Simulation summary

Calculations on orthorhombic B3N4Sb (#44) with rVV10 yield a cell volume V (Z = 2) of 220.3 Å³. Calculations on monoclinic O3Rb2Sn2 (#12) with DFT-r2SCAN yield a cell volume (Z = 4) of 653.8 Å³ and a volume per atom of 23.35 Å³. With r2SCAN+U, we obtain for monoclinic BiF8MoNa2 (#10) a cell volume V of 161.9 Å³, a number of formula units Z of 1 and a volume per atom of 13.49 Å³. With r2SCAN+rVV10, we obtain for triclinic Ag12Cd5GaGdSe12Sn5Te12 (#1) a unit cell volume (48 atoms) of 1427 Å³.